Calculated properties

crystal, method, remark, result
Co18Fe67Nb8P7 amorphous alloy, r²SCAN, a learned potential made the glass, harmonic heat capacity at 500 K 0.419 J/g·K; harmonic heat capacity at 600 K 0.423 J/g·K
amorphous B57Si43 at 2.421 g/cm³, r²SCAN+rVV10, a learned potential made the glass, harmonic heat capacity at 100 K 0.254 J/g·K; harmonic heat capacity at 150 K 0.455 J/g·K; harmonic heat capacity at 200 K 0.630 J/g·K; harmonic heat capacity at 250 K 0.774 J/g·K; harmonic heat capacity at 300 K 0.887 J/g·K; harmonic heat capacity at 400 K 1.04 J/g·K
a-Hf0.84Ti0.16O2, r²SCAN+rVV10, a learned potential made the glass, harmonic heat capacity at 500 K 0.351 J/g·K; harmonic heat capacity at 600 K 0.363 J/g·K
B18Co5Cu1Fe74Nb2 amorphous alloy, r²SCAN, a learned potential made the glass; some cells are partly ordered, harmonic heat capacity at 500 K 0.484 J/g·K; harmonic heat capacity at 600 K 0.492 J/g·K
a-La0.47Al0.28Hf0.25OxNy (N/(N+O) = 0.44), r²SCAN+rVV10, a learned potential made the glass, harmonic heat capacity at 100 K 0.149 J/g·K; harmonic heat capacity at 150 K 0.214 J/g·K; harmonic heat capacity at 200 K 0.263 J/g·K; harmonic heat capacity at 250 K 0.300 J/g·K; harmonic heat capacity at 300 K 0.327 J/g·K; harmonic heat capacity at 400 K 0.361 J/g·K
amorphous Al45Sr33Hf22 oxide, r²SCAN+rVV10, a learned potential made the glass, harmonic heat capacity at 100 K 0.185 J/g·K; harmonic heat capacity at 150 K 0.271 J/g·K; harmonic heat capacity at 200 K 0.339 J/g·K; harmonic heat capacity at 250 K 0.392 J/g·K; harmonic heat capacity at 300 K 0.431 J/g·K; harmonic heat capacity at 400 K 0.485 J/g·K
"a-Si–C–N–H (16 at.% Si, 48 at.% C, 22 at.% N and 14 at.% H, ρ = 2.307 g/cm³)", r²SCAN+rVV10, a learned potential made the glass, harmonic heat capacity at 100 K 0.195 J/g·K; harmonic heat capacity at 150 K 0.357 J/g·K; harmonic heat capacity at 200 K 0.517 J/g·K; harmonic heat capacity at 250 K 0.666 J/g·K; harmonic heat capacity at 300 K 0.801 J/g·K; harmonic heat capacity at 400 K 1.02 J/g·K
a-Si0.87K0.13O1.805, r²SCAN+rVV10, a learned potential made the glass, harmonic heat capacity at 500 K 0.948 J/g·K; harmonic heat capacity at 600 K 1.01 J/g·K
a-Hf0.67Al0.33O1.835, r²SCAN+rVV10, a learned potential made the glass, harmonic heat capacity at 100 K 0.125 J/g·K; harmonic heat capacity at 150 K 0.192 J/g·K; harmonic heat capacity at 200 K 0.248 J/g·K; harmonic heat capacity at 250 K 0.292 J/g·K; harmonic heat capacity at 300 K 0.325 J/g·K; harmonic heat capacity at 400 K 0.368 J/g·K
amorphous Ga43Sn42Zn9Al6 oxide, r²SCAN+rVV10, a learned potential made the glass, harmonic heat capacity at 500 K 0.516 J/g·K; harmonic heat capacity at 600 K 0.534 J/g·K
a-Nb0.53Ti0.47O2.265, r²SCAN+rVV10, a learned potential made the glass, harmonic heat capacity at 500 K 0.662 J/g·K; harmonic heat capacity at 600 K 0.687 J/g·K
a-Ti0.39Hf0.31Zr0.19Nb0.11O2.055, r²SCAN+rVV10, a learned potential made the glass, harmonic heat capacity at 100 K 0.160 J/g·K; harmonic heat capacity at 150 K 0.251 J/g·K; harmonic heat capacity at 200 K 0.324 J/g·K; harmonic heat capacity at 250 K 0.379 J/g·K; harmonic heat capacity at 300 K 0.419 J/g·K; harmonic heat capacity at 400 K 0.471 J/g·K
"an amorphous solid of 64.5% SiO2, 35.5% Na2O by moles", r²SCAN+rVV10, a learned potential made the glass; the cells have voids, harmonic heat capacity at 100 K 0.380 J/g·K; harmonic heat capacity at 150 K 0.550 J/g·K; harmonic heat capacity at 200 K 0.675 J/g·K; harmonic heat capacity at 250 K 0.773 J/g·K; harmonic heat capacity at 300 K 0.850 J/g·K; harmonic heat capacity at 400 K 0.962 J/g·K
amorphous Zr45Hf36Mg19 oxide, r²SCAN+rVV10, a learned potential made the glass, harmonic heat capacity at 500 K 0.451 J/g·K; harmonic heat capacity at 600 K 0.466 J/g·K
a-Sn0.44Zn0.3Si0.14In0.12O1.64, r²SCAN+rVV10, a learned potential made the glass, harmonic heat capacity at 100 K 0.183 J/g·K; harmonic heat capacity at 150 K 0.268 J/g·K; harmonic heat capacity at 200 K 0.335 J/g·K; harmonic heat capacity at 250 K 0.385 J/g·K; harmonic heat capacity at 300 K 0.423 J/g·K; harmonic heat capacity at 400 K 0.473 J/g·K
a-As20Ge20Se33Te27, r²SCAN+rVV10, a learned potential made the glass, harmonic heat capacity at 500 K 0.272 J/g·K; harmonic heat capacity at 600 K 0.274 J/g·K